Simulation summary

cubic Sc2O3, arsenic substitutional on oxygen by HSE06 (remark: further charges may be stable) => (3+/+) defect level above the top of the valence band 2.69 eV, (3+/+) defect level below the bottom of the conduction band 3.02 eV, (+/-) defect level above the top of the valence band 3.63 eV, (+/-) defect level below the bottom of the conduction band 2.09 eV
Cs4CdSb4As10 [C2] by r2SCAN+rVV10 => heat of formation -0.28 eV/atom